Ir₃Pt₂V₃ (space group Immm)
functional: r²SCAN
net magnetization: 0.00 Bohr magnetons per atom

Ta-terminated TaN(0001) (ε-TaN structure)–TiAl(101) interface
functional: r²SCAN+rVV10
remark: this method failed its lab check
work of separation: 4.86 J m⁻²
adhesion energy W_ad (capped at twice the metal's surface energy): 4.09 J m⁻²
Young's contact angle: 0 deg